Mg15V2O18 (P-31m)
functional: HSE
volume of the conventional unit cell (35 atoms): 332.2 Å³
volume per atom: 9.490 Å³

RuZn3 (Pmmm)
functional: TM
remark: doubtful: the cell isn't fully relaxed
volume of the conventional unit cell (Z = 1): 54.08 Å³

Sc2PC2 (I4/mmm)
functional: r²SCAN
volume of the conventional unit cell (10 atoms): 127.2 Å³
volume per atom: 12.72 Å³

Be3CdCu3S7 (R3m)
functional: GGA-PBEsol
volume of the conventional unit cell (hexagonal axes): 697.8 Å³
number of atoms in the cell: 42